Simulation summary

Q: What does PBEsol give for CuAu2Mg3 (Cmmm)?
A: The cell volume V is 199.2 Å³ and the number of atoms in the cell is 12.

Q: What does r2SCAN+U+rVV10 give for Co2Sr3O5Br2 (Imm2)?
A: The volume of the unit cell (Z = 2) is 391.2 Å³.

Q: What does r2SCAN give for InPbBr3 (R-3)?
A: The unit-cell volume (hexagonal axes) is 1172 Å³ and the number of atoms in the cell is 30.

Task: estimate the r2SCAN result for CuCsBr2I (I4/mmm).
Answer: unit cell volume 681.8 Å³ and number of formula units Z 4

Task: estimate the PBEsol result for In2Al2AsBi3 (P3m1).
Answer: cell volume V (8 atoms) 259.0 Å³

Task: estimate the PBE result for EuKS2 (R-3m).
Answer: conventional cell volume (hexagonal axes) 332.4 Å³ and number of atoms in the cell 12

Q: What does r2SCAN give for W4Hf9Se (P6_3/mmc)?
A: The unit-cell volume is 569.0 Å³ and the number of formula units Z is 2.

Q: What does r2SCAN give for chalcopyrite MgSiP2 (I-42d)?
A: The volume of the conventional unit cell is 333.8 Å³ and the number of atoms in the cell is 16.

Q: What does r2SCAN+rVV10 give for InSbSe3 (P2_1/m)?
A: The volume of the unit cell (10 atoms) is 264.2 Å³.

Task: estimate the r2SCAN+rVV10 result for MoZrHf2Se8 (C2/m) (remark: not the ground state).
Answer: unit cell volume (24 atoms) 585.2 Å³ and volume per atom 24.38 Å³

Q: What does PBE give for MgSiN2 (P3m1)?
A: The cell volume is 44.39 Å³ and the number of atoms in the cell is 4.

Task: estimate the SevenNet-l3i5 (machine-learned potential) result for Cd5IrFe4 (P4/mmm).
Answer: cell volume V (10 atoms) 163.4 Å³ and volume per atom 16.34 Å³

Task: estimate the BEEF-vdW result for W2CrTa3C3 (P3m1).
Answer: volume of the conventional unit cell (Z = 1) 115.6 Å³

Task: estimate the GFN1-xTB (tight binding) result for AlB7N8 (P-6m2).
Answer: unit cell volume 164.3 Å³ and number of atoms in the cell 16

Q: What does r2SCAN give for Y6InBiO2 (Fm-3m)?
A: The unit cell volume (40 atoms) is 877.3 Å³ and the volume per atom is 21.93 Å³.

Task: estimate the r2SCAN result for LaFeZnAl2 (P4/mmm).
Answer: unit-cell volume (Z = 1) 99.10 Å³ and volume per atom 19.82 Å³